Computed values

When SrTiP2O8 [C2/m, monoclinic] is calculated with mBEEF, the volume of the unit cell (24 atoms) is 316.3 Å³.

When InAlN2 [R-3m, rhombohedral] is calculated with DFT-PBEsol, the volume of the unit cell (hexagonal axes) is 125.1 Å³ and the number of formula units Z is 3.

When niobium pentabromide (NbBr5) [P-1, triclinic] is calculated with DFT-PBE, the volume of the unit cell is 491.2 Å³ and the number of formula units Z is 2.

When CsCl-type HfRh is calculated with DFT (LDA), the volume of the unit cell is 32.88 Å³ and the number of formula units Z is 1.

We ran DFT (LDA) on SeOH2 [Pca21] (remark: doubtful: it relaxed to a cell whose proportions differ from the given one's by over 8%) and found that its volume of the unit cell (Z = 4) is 171.2 Å³ and its volume per atom is 10.70 Å³.

We ran r2SCAN+rVV10 on Li2PtS2 [Immm, orthorhombic] and found that its volume of the unit cell is 179.9 Å³, its number of atoms in the cell is 10 and its volume per atom is 17.99 Å³.

We ran DFT-r2SCAN on TiGeSi [F222] and found that its volume of the unit cell is 357.3 Å³ and its number of formula units Z is 8.

We ran SevenNet-l3i5+D3(BJ) (machine-learned potential) on Y3ScO6 [R3, rhombohedral] and found that its volume of the unit cell (hexagonal axes) is 415.0 Å³ and its number of atoms in the cell is 30.